formula & space group & method & result \\
\hline
Cs1 S5 Ta1 V1 & P-1 & r2SCAN+rVV10 & shortest V–S bond length 2.21 Å; shortest Ta–S bond length 2.29 Å; shortest Cs–S bond length 3.41 Å \\
Cl5 In1 Mn1 Sn1 & C2/c & r2SCAN+U+rVV10 & shortest Mn–Cl bond length 2.37 Å; shortest Sn–Cl bond length 2.74 Å; shortest In–Cl bond length 2.93 Å \\
Br4 Cl2 K2 Th1 & C2/m & r2SCAN+rVV10 & shortest Th–Cl bond length 2.67 Å; shortest Th–Br bond length 2.84 Å; shortest K–Cl bond length 3.11 Å \\
Al3 Ni4 Ti2 & P-3m1 & DFT (r2SCAN) & nearest-neighbour Ni–Ni distance 2.40 Å; shortest Ti–Ni bond length 2.44 Å; shortest Ni–Al bond length 2.46 Å \\